Computed values

compound & space group & case & method & wavenumber below which modes carry 50% of the heat in a polycrystal with 100 nm grains [cm^-1] & wavenumber below which modes carry 90% of the heat in a polycrystal with 100 nm grains [cm^-1] \\
\hline
ZnLi$_{2}$GeO$_{4}$ & Pmn2$_{1}$, #31 & at 600 K & r²SCAN & 88 & 241 \\
RhSbS & P2$_{1}$3, #198 & at 600 K & r²SCAN & 77 & 130 \\
InLaBa$_{3}$O$_{6}$ & R$\bar{3}$c, #167 & at 300 K & r²SCAN & 63 & 210 \\
SnCa$_{4}$S$_{5}$ & I4, #79 & at 300 K & r²SCAN & 120 & 230 \\
Ca$_{4}$CN$_{4}$ & Pnma, #62 & at 300 K & r²SCAN & 105 & 264 \\
NbVO4 & C2/m & at 300 K & r²SCAN+U & 113 & 329 \\
CuBi$_{5}$S$_{8}$ & C2, #5 & at 300 K & r²SCAN & 31 & 125 \\
Mg$_{3}$SeS$_{2}$ & Immm, #71 & at 600 K & r²SCAN & 96 & 238 \\
SrBa$_{2}$O$_{3}$ & P$\bar{3}$m1, #164 & at 300 K & r²SCAN & 79 & 333 \\
GaLa$_{5}$Se$_{8}$ & I$\bar{4}$, #82 & at 300 K & r²SCAN+rVV10 & 62 & 150 \\
CuCo2O4 & Imma & at 600 K & r²SCAN+U & 112 & 280 \\
SnGaBaH & P3m1, #156 & at 300 K & r²SCAN & 64 & 99 \\
Cd$_{2}$OSe & I$\bar{4}$2d, #122 & at 300 K & r²SCAN & 42 & 108 \\
IrInSc$_{2}$O$_{8}$ & Cmmm, #65 & at 300 K & r²SCAN & 95 & 227 \\
PSe & P21/c & at 300 K & r²SCAN+rVV10 & 33 & 132 \\
SrCu2GeS4 & P3221 & at 300 K & r²SCAN & 42 & 65 \\
BeSrF$_{4}$ & P2$_{1}$/c, #14 & at 300 K & r²SCAN & 55 & 253 \\
TaCaSbO$_{6}$ & P$\bar{3}$1c, #163 & at 300 K & r²SCAN & 79 & 213 \\
demicheleite-(I) (BiSI) & - & at 300 K & r²SCAN+rVV10 & 38 & 107 \\
ZrF4 & P42/m & at 300 K & r²SCAN & 78 & 179 \\
RhGaCa$_{2}$O$_{5}$ & Cmc2$_{1}$, #36 & at 300 K & r²SCAN & 114 & 267 \\
RbPrTe4 & P4/nbm & at 300 K & r²SCAN+rVV10 & 38 & 78 \\
w-BN & - & at 600 K & r²SCAN & 573 & 807 \\
RbSb2 & C2/m & at 300 K & r²SCAN+rVV10 & 36 & 81 \\